With r2SCAN+U+rVV10, we obtain for Ba₆Ti₄O₁₃(O₂) in P4/nmm a volume of 14.1 Å³/atom.
With r2SCAN+rVV10, we obtain for CdTe₂ in R3̄m a volume of 34.0 Å³/atom.